crystal, space group, functional, result
La3Rh2CdGa2, Amm2, PBEsol, unit cell volume 370.6 Å³; number of formula units Z 2; volume per atom 23.17 Å³
antimonselite (antimony selenide), -, MACE-MPA-0+D3(BJ) (machine-learned potential), unit cell volume 547.5 Å³; number of formula units Z 4
Ti8Mo4CN3, P-3m1, PBEsol, unit cell volume 205.6 Å³; number of formula units Z 1
TaZrC2, P-4m2, PBE, unit cell volume 60.92 Å³; number of formula units Z 1
BaAgCuAs2, P4/nmm, r2SCAN, unit cell volume (10 atoms) 214.6 Å³
tetragonal diplatinum silicide, -, rVV10, unit cell volume 97.56 Å³; number of formula units Z 2
Ag7Ni3, C2/m, r2SCAN, unit cell volume (Z = 2) 305.2 Å³
Fr4US5, I4, r²SCAN+rVV10, unit cell volume (Z = 2) 745.0 Å³
AgZnBSe3, I2_12_12_1, r²SCAN+rVV10, unit cell volume (144 atoms) 2892 Å³; volume per atom 20.08 Å³
Ti3V3Al2C4, P3m1, SevenNet-l3i5 (machine-learned potential), unit cell volume (12 atoms) 142.7 Å³
Li2TlP, Fm-3m, r²SCANh, unit cell volume 282.9 Å³; number of atoms in the cell 16; volume per atom 17.68 Å³
LiGaSnO4, P4122, r²SCAN+rVV10, unit cell volume 309.4 Å³; number of formula units Z 4